Computed values

Task: estimate the r2SCAN with HSE06 band edges result for O at the N position in RbC₄N₅ (space group P2₁/c) (defect on 4e at 0.43, 0.22, 0.77, at the chemical potentials of the phases the host would decompose to).
Answer: formation energy with Fermi level in mid gap 2.51 eV

Q: What does r2SCAN+rVV10 give for PbMgBr₄ (space group P2/m)?
A: The nearest neighbours (Mg–Br) is 2.70 Å and the nearest neighbours (Pb–Br) is 3.01 Å.